r2SCAN+rVV10 predicts that cubic Mg6 O8 Ti1 (Fm-3m) has a unit cell volume (60 atoms) of 591.2 Å³. DFT-PBEsol predicts that orthorhombic Ca1 Li2 Se2 Sn1 Te2 (Fmm2) has a unit cell volume of 811.2 Å³ and a number of atoms in the cell of 32. PET-OMat-S (machine-learned potential) gives Tl3AsSe3 (R3m) a unit cell volume (hexagonal axes) of 658.6 Å³ and a number of atoms in the cell of 21. DFT-PBEsol gives tetragonal Ir2 Mg1 Si2 (I4/mmm) a unit cell volume (10 atoms) of 156.5 Å³. DFT-PBEsol predicts that orthorhombic Mo1 N2 Ti1 (Pmm2) has a unit cell volume of 38.44 Å³ and a number of formula units Z of 1. DFT-PBE predicts that rhombohedral Al2 As1 Sb1 (R3m) has a unit cell volume (hexagonal axes) of 321.0 Å³, a number of formula units Z of 3 and a volume per atom of 26.75 Å³. DFT-HSE06 predicts that hexagonal Cl1 F3 Th1 (P-6m2) has a unit cell volume (5 atoms) of 88.00 Å³. DFT-PBEsol predicts that ZrCoSi (P21/m) has a unit cell volume of 258.9 Å³ and a number of formula units Z of 6. r2SCAN+U+rVV10 gives monoclinic Cu3 O4 (C2/m) a unit cell volume of 163.7 Å³ and a number of atoms in the cell of 14. DFT-PBEsol gives FePtSi2 (Pmc21) a unit cell volume of 103.5 Å³ and a number of formula units Z of 2. DFT-PBEsol predicts that Pt6Li3Pd (Pm) has a unit cell volume (Z = 1) of 141.0 Å³. DFT-PBEsol predicts that zinc blende FeN (remark: doubtful) has a unit cell volume (Z = 4) of 73.51 Å³ and a volume per atom of 9.189 Å³. r2SCAN+rVV10 gives tetragonal Au1 Mn1 P1 Ti1 (P4/nmm) a unit cell volume (48 atoms) of 690.2 Å³. DFT-r2SCAN gives AlGaTe3 (Cc) a unit cell volume of 650.5 Å³ and a number of formula units Z of 4. DFT-PBEsol gives tetragonal Ir4 Rh5 (I4/mmm) a unit cell volume of 247.4 Å³ and a number of atoms in the cell of 18. OFR2 predicts that tetragonal Cu2 I4 Mg1 (I-42m) has a unit cell volume (Z = 2) of 436.5 Å³.